With PET-OMat-S (machine-learned potential), we obtain for AlMo (space group C2/m) a unit cell volume (Z = 6) of 185.4 Å³.
Calculations on Ru2N (space group P63/mmc) with PBEsol yield a unit cell volume (6 atoms) of 64.90 Å³.
Calculations on Hf1 O4 W1 (space group #7) with r²SCAN yield a conventional cell volume of 131.0 Å³ and a number of atoms in the cell of 12.
With r²SCAN, we obtain for P1 Pt1 Ru1 (space group #216) a volume of the conventional unit cell (Z = 4) of 172.9 Å³.
Calculations on Br2 Cl2 Li2 Zn1 (space group #35) with r²SCAN+D3(BJ) yield a cell volume (14 atoms) of 338.3 Å³ and a volume per atom of 24.16 Å³.
Calculations on F6 K2 Li1 (space group #189) with PBEsol yield a cell volume V of 125.4 Å³ and a number of formula units Z of 1.
Calculations on Li1 O2 Ru1 (space group #58) with PBEsol yield a volume of the conventional unit cell of 68.43 Å³, a number of atoms in the cell of 8 and a volume per atom of 8.553 Å³.
Calculations on SrBiO2I (space group Cmcm) with MACE-MPA-0 (machine-learned potential) yield a unit cell volume of 483.7 Å³, a number of formula units Z of 4 and a volume per atom of 24.18 Å³.
Calculations on In2 Ru1 (space group #123) with PBEsol yield a unit cell volume (Z = 1) of 62.14 Å³ and a volume per atom of 20.71 Å³.
Calculations on TiVGe4 (space group F222) with PBEsol yield a unit-cell volume (24 atoms) of 356.2 Å³ and a volume per atom of 14.84 Å³.
Calculations on RbCrCl2 (space group P4/mmm) with r²SCAN+U yield a conventional cell volume (4 atoms) of 133.4 Å³.
With r²SCAN, we obtain for In1 Pd2 Zr1 (space group #225) a cell volume V of 285.0 Å³ and a number of atoms in the cell of 16.
With PBEsol, we obtain for FeCo3Ni2 (space group P3m1) a unit cell volume (6 atoms) of 63.12 Å³.
With r²SCAN, we obtain for As2 Ba1 O8 Sr2 (space group #166) a cell volume V (hexagonal axes, Z = 3) of 562.8 Å³.
Calculations on Be1 Br6 Na4 (space group #9) with r²SCAN+rVV10 yield a volume of the conventional unit cell (44 atoms) of 1278 Å³.
Calculations on MgGd2Pt9 (space group R3m) with PBE+U yield a volume of the conventional unit cell (hexagonal axes) of 664.2 Å³ and a number of atoms in the cell of 36.
With r²SCAN, we obtain for As1 O6 Pd2 (space group #136) a conventional cell volume (18 atoms) of 187.2 Å³ and a volume per atom of 10.40 Å³.
With PBEsol, we obtain for Nb1 Pt3 (space group #139) a unit cell volume (8 atoms) of 123.0 Å³.
Calculations on Ga3 N4 Zn1 (space group #215) with PBEsol yield a volume of the conventional unit cell of 91.59 Å³ and a number of formula units Z of 1.
Calculations on ordered Hg0.5Zn0.5Se (space group #154) with HSE06+D3 yield a volume of the conventional unit cell of 270.2 Å³ and a number of atoms in the cell of 12.
Calculations on rutile TiO2 (space group #136) with LDA yield a volume of the unit cell (6 atoms) of 60.55 Å³ and a volume per atom of 10.09 Å³.
With r²SCAN, we obtain for K1 Rh1 S2 (space group #12) a unit-cell volume (Z = 2) of 161.8 Å³.
Calculations on Mg3 S1 Te3 Zn1 (space group #160) with HSE06 yield a unit cell volume (hexagonal axes) of 709.6 Å³ and a number of formula units Z of 3.
Calculations on ScRhAu2 (space group P4/mmm) with MS2 yield a cell volume of 65.04 Å³, a number of formula units Z of 1 and a volume per atom of 16.26 Å³.
Calculations on K1 La1 O6 Ti2 (space group #123) with r²SCAN yield a unit-cell volume of 119.2 Å³ and a number of atoms in the cell of 10.
Calculations on As1 Bi1 Hg1 Sn1 (space group #24) with r²SCAN+SOC yield a unit cell volume of 530.4 Å³ and a number of atoms in the cell of 16.
Calculations on Ge2 Si2 Ta1 Ti3 (space group #47) with PET-OMAD-S (machine-learned potential) yield a volume of the conventional unit cell of 121.7 Å³ and a number of formula units Z of 1.
With r²SCAN+rVV10, we obtain for Ca5ZnO6 (space group C2) a unit cell volume (Z = 2) of 312.7 Å³.
Calculations on Cu1 N2 Ta1 (space group #11) with r²SCAN yield a conventional cell volume (8 atoms) of 98.72 Å³.
Calculations on C24H30N6O6S2 (space group #2) with r²SCAN+rVV10 yield a unit cell volume (68 atoms) of 629.7 Å³ and a volume per atom of 9.260 Å³.
With r²SCAN, we obtain for TaRuAgNi (space group Pmmm) a unit-cell volume of 57.57 Å³, a number of atoms in the cell of 4 and a volume per atom of 14.39 Å³.
With PBEsol, we obtain for Al1 Y1 (space group #63) a unit cell volume of 191.1 Å³ and a number of atoms in the cell of 8.